Calculated properties

1. B2 MgSc: PET-MAD-S 1.6 (machine-learned potential) unit-cell volume (2 atoms) 46.71 Å³
2. yttrium boride (YB) [Cmcm, No. 63]: PBEsol unit-cell volume 142.2 Å³, number of atoms in the cell 8, volume per atom 17.77 Å³
3. SnGePb5Si [P222, No. 16]: PET-OMAD-S (machine-learned potential) unit-cell volume (8 atoms) 280.4 Å³
4. GeSi3 [P3m1, No. 156]: GFN1-xTB (tight binding) unit-cell volume (4 atoms) 90.23 Å³
5. tungsten boride (W2B3) [Imm2, No. 44]: PBEsol unit-cell volume 96.11 Å³, number of formula units Z 2, volume per atom 9.611 Å³
6. CaMnFeP2 [I-4m2]: PBE unit-cell volume (10 atoms) 148.0 Å³
7. antifluorite Ag2Te [Fm-3m]: PET-MAD-S 1.6 (machine-learned potential) unit-cell volume (12 atoms) 302.4 Å³
8. Sb2S2Te [R3m, No. 160]: rev-vdW-DF2 unit-cell volume (hexagonal axes) 400.7 Å³, number of formula units Z 3
9. GaBNAs [P-6m2, No. 187]: r2SCAN+D3(BJ) unit-cell volume 64.23 Å³, number of atoms in the cell 4
10. Ba-Ga compound BaGa [R-3m, No. 166]: optB86b-vdW unit-cell volume (hexagonal axes, 12 atoms) 454.2 Å³
11. cubic spinel zinc thioindate: HSE06+D3 unit-cell volume 1164 Å³, number of atoms in the cell 56
12. Fe-Ga-Al compound Fe3GaAl2 [P4/mmm, No. 123]: AM05 (remark: doubtful: the cell isn't fully relaxed) unit-cell volume 69.33 Å³, number of formula units Z 1
13. tungsten molybdenum carbide (WMo2C3) [Amm2, No. 38]: PBEsol unit-cell volume (Z = 2) 122.4 Å³
14. cesium rubidium vanadium iodide (Cs3Rb3VI8) [R-3m, No. 166]: r2SCAN+U+rVV10 unit-cell volume (hexagonal axes, 45 atoms) 2378 Å³
15. tin tungsten sulfide (SnWS4) [P-6m2, No. 187]: PBE+D3(BJ) unit-cell volume (6 atoms) 117.1 Å³
16. Cd4SSeTe2 [Pm, No. 6]: PET-MAD-S 1.6 (machine-learned potential) unit-cell volume 248.1 Å³, number of formula units Z 1, volume per atom 31.02 Å³
17. Ag-In compound Ag7In3 [C2/m, No. 12]: HSE06 unit-cell volume (Z = 2) 379.9 Å³, volume per atom 18.99 Å³
18. magnesium tantalum nitride (Mg3Ta2N4) [R-3m, No. 166]: r2SCAN unit-cell volume (hexagonal axes, Z = 3) 311.6 Å³
19. NiAs-type titanium monosulphide: r2SCAN unit-cell volume (4 atoms) 59.43 Å³, volume per atom 14.86 Å³
20. lead cadmium telluride (Pb3CdTe4) [C2/m, No. 12]: LDA unit-cell volume 490.8 Å³, number of atoms in the cell 16
21. Pt-Cu compound PtCu2 [I41/amd, No. 141]: r2SCAN unit-cell volume (24 atoms) 308.1 Å³
22. TiSeHBr [R3m]: rev-vdW-DF2 unit-cell volume (hexagonal axes) 200.8 Å³, number of atoms in the cell 12, volume per atom 16.74 Å³
23. CdGaSbTe [Cm]: PBEsol unit-cell volume 249.9 Å³, number of formula units Z 2
24. Ag-Cu-Al compound AgCu2Al3 [Fmm2, No. 42]: PET-OMat-S (machine-learned potential) unit-cell volume 365.3 Å³, number of formula units Z 4, volume per atom 15.22 Å³